Bi2O2Te [I4/mmm], +3% uniaxial strain along [001] by PET-MAD-S 1.6 (machine-learned potential) => energy difference ΔE with respect to the unstrained lattice 4.684 meV per atom, longitudinal stress in uniaxial tension (+) or compression (−) 2.470 GPa
LiScPb2O6 [R3] by DFT (r2SCAN) (remark: without LO-TO splitting) => highest phonon wavenumber at q = 0 (without LO–TO splitting) 590 cm-1
Fr2AgGaCl6 [Fm-3m] by r2SCAN+rVV10 => max. NQR freq. (Cl) 16.3 MHz
BaSrMgAsP [Cmc2_1] by r2SCAN+rVV10 => m*_h,∥c 0.39 m₀, hole effective mass along [100] 0.99 m₀, effective mass of holes in the b direction 1.2 m₀
amorphous Si80Al20 oxide by hybrid DFT (HSE06) (remark: a learned potential made the glass) => calculated E_gap (incl. tail states) 6.080 eV
Ge4SSeTe2 [Pm] by rVV10 => frequency of the lowest Γ-point optical mode (negative values denote imaginary frequencies) 20.62 cm-1
VO(OH)2 [C2/c], at 600 K by r2SCAN+U+rVV10 => median group velocity of heat-carrying phonons along the direction of highest thermal conductivity 3.5 km s⁻¹, median heat-carrier lifetime in the most thermally conductive direction 3.9 ps
corundum-type Mg4Ta2O9 by DFT (r2SCAN) => total magnetic moment per atom 0.0 μB per atom
GeSi2As3 [C2/m] by r2SCAN+rVV10 and r2SCAN => centre of the most intense infrared absorption band 365 cm-1, intensity of the strongest IR band 137 km/mol, combined IR intensity of all vibrational modes 493 km/mol, highest LO frequency of the IR-active modes 448 cm-1
UReB4 [P-6] by DFT (r2SCAN) (remark: the magnetic order is undecided) => largest local moment 1.60 μ_B, magnetization 0.00 T, unsigned degree of spin polarisation at E_F 0.00 %, magnetic energy difference ΔE = E_other − E_FM (lowest-energy other order) -4 meV per magnetic atom
CoNi2B [P1] by PET-OMat-S (machine-learned potential) (remark: doubtful: the cells may differ in a second way, such as a distortion that only some of them made, so their differences needn't come from the stated change) => formation energy per atom -0.2 eV/atom
CrAlF6 [P4/mmm], P4/mmm order with 33% unlike pairs by LDA+U => total magnetic moment per atom 0.4 μB per atom
Ba2Sr2Bi2O [I4/mmm] by r2SCAN+rVV10 shifted to the HSE06 gap => calculated absorption threshold measured from the band-gap energy 0.02 eV, photon energy at which the direct absorption coefficient reaches 10 μm⁻¹ 2.23 eV, direct optical absorption coefficient α at λ = 589 nm 8.3 per μm, ideal solar cell efficiency η (thickness L = 0.5 μm, direct absorption) 30.0 %
In2Se [I4_1/amd] by r2SCAN+rVV10 => shortest In–Se distance 2.89 Å
HgCdTe2 [R3m], n-type conduction by r2SCAN with spin–orbit coupling (remark: The undoped crystal's own electrons and holes change the coefficient by 10 μV/K or more up to 10¹⁸ per cm³ at 600 K and up to 10¹⁹ at 900 K, and the second set's often at heavier doping and lower temperature too. Those values hang on the gap, and on giving electrons and holes the same relaxation time. r2SCAN can close a real gap. HSE06 gives these bands a gap of 0.32 eV) => thermoelectric power (TEP) at 900 K with doping of 1e+18 per cubic centimetre -71 uV/K, thermoelectric power (TEP) at 900 K with doping of 1e+19 per cubic centimetre -97 uV/K
Mg3In [P6_3/mmc] by DFT (r2SCAN) (remark: metallic, and in good metals electrons carry most of the heat) => Wiedemann–Franz electronic thermal conductivity at room temperature 75 W m⁻¹ K⁻¹, bulk-to-shear modulus ratio 3.21, longitudinal speed of sound 4.23 km s⁻¹, S-wave velocity V_S 1.99 km s⁻¹, average speed of sound 2.23 km s⁻¹, Debye temperature (Θ_D) 237 K, minimum lattice thermal conductivity κ_min 0.58 W m⁻¹ K⁻¹
Ba2CuTeO6 [I4/mmm], at 300 K by DFT (r2SCAN) => a-axis lattice thermal conductivity of a single 100 nm grain 3.6 W m⁻¹ K⁻¹, b-axis lattice thermal conductivity of a single 100 nm grain 3.6 W m⁻¹ K⁻¹, grain-interior phonon thermal conductivity parallel to c at 100 nm grain size 1.9 W m⁻¹ K⁻¹
a-GeTe3 by r2SCAN+rVV10 (remark: a learned potential made the glass) => vibrational specific heat (harmonic, T = 100 K) 0.176 J/(g K), vibrational specific heat (harmonic, T = 150 K) 0.197 J/(g K), vibrational specific heat (harmonic, T = 200 K) 0.206 J/(g K), vibrational specific heat (harmonic, T = 250 K) 0.210 J/(g K), vibrational specific heat (harmonic, T = 300 K) 0.213 J/(g K), vibrational specific heat (harmonic, T = 400 K) 0.216 J/(g K)
GaAlCl4 [Pnna] by r2SCAN+rVV10 => electron effective mass 1.30 m₀
Li5Fe4Co2As6 [P2], double counting: fixed, kelvin: 600 by PBEsol+DMFT at 600 K with a fixed double counting => smaller of the magnetic-ion shares of the valence and conduction band edge states in DMFT, taken as 0 when no gap exists or a wide band sets it 0.00 %
C5H6BiCl4N [Cc] by r2SCAN+rVV10 shifted to the HSE06 gap => photon energy at which the direct absorption coefficient reaches 1 μm⁻¹ 4.16 eV, calculated absorption threshold measured from the band-gap energy 0.14 eV, photon energy at which the direct absorption coefficient reaches 10 μm⁻¹ 4.83 eV, direct optical absorption coefficient α at λ = 589 nm 0.00 per μm, ideal solar cell efficiency η (thickness L = 0.5 μm, direct absorption) 0.0 %
TaCu3Po3Se [Pma2] by hybrid DFT (HSE06) => calculated minimum direct band gap 1.46 eV, calculated E_g (with SOC) 1.15 eV
Rb2HoYSe4 [P2/m] by r2SCAN+rVV10 => formation energy per atom -2.0 eV/atom
HoRh2Si2 [I4/mmm] by DFT (r2SCAN) => plasma frequency ω_p 4.40 eV, RMS Fermi velocity 5.33 ×10⁵ m/s, ρλ 15.2 ×10⁻¹⁶ Ω m², smallest intraband plasma frequency 3.82 eV, ω_p,max 5.38 eV, ρλ along the most favorable axis 10.8 ×10⁻¹⁶ Ω m²
Nb4ZnSnC2 [P-6m2] by SevenNet-0 (machine-learned potential) => G_VRH 44.53 GPa, Hill Young's modulus E_H 121.8 GPa, second-order elastic constant C11 221.3 GPa, second-order elastic constant C12 119.0 GPa, second-order elastic constant C13 122.6 GPa, second-order elastic constant C33 202.8 GPa
RbAuSe [Cmcm], nitrogen incorporated on the selenium sublattice, in the growth that favours it most by r2SCAN+rVV10 with HSE06 band edges => formation energy with the Fermi level at midgap 3.53 eV
stillwellite-type BaBPO5 by DFT (r2SCAN) => elastic stiffness constant C11 147 GPa, elastic stiffness constant C12 59.4 GPa, elastic stiffness constant C13 40.4 GPa, elastic stiffness constant C33 238 GPa, elastic stiffness constant C44 36.5 GPa, elastic stiffness constant C14 -4.4 GPa
CuPd(110) deposited on Ca-terminated CaZrO3(010) by r2SCAN+rVV10 with HSE06 band edges => Schottky barrier height for electrons 2.60 eV
LaAu2, (110) film, about 8 Å thick, with Ag for the outermost Au by hybrid DFT (HSE06) => calculated bandgap energy 0.0 eV
Ca19In8N7 [Fm-3m] by DFT (r2SCAN) => magnetization 0.011 T, P(E_F) 15 %
Ba2SiTe2Se2 [P21/m], (001) surface, ending in Ba over Te, from the bulk band edges by hybrid DFT (HSE06) => E_vac − E_VBM 4.2 eV
KNa2AuO2 [Pnnm], electrons by r2SCAN with spin–orbit coupling => thermoelectric power (TEP) at room temperature with doping of 1e+18 per cubic centimetre -628 uV/K, thermoelectric power (TEP) at room temperature with doping of 1e+19 per cubic centimetre -430 uV/K, thermoelectric power (TEP) at room temperature with doping of 1e+20 per cubic centimetre -239 uV/K, thermoelectric power (TEP) at room temperature with doping of 1e+21 per cubic centimetre -86 uV/K